With G0W0 from r2SCAN, we obtain for CaAl2As2 in P63/mmc (start: r²SCAN, carriers: holes) an assured hole density-of-states effective mass (G0W0) of 0.36 m₀.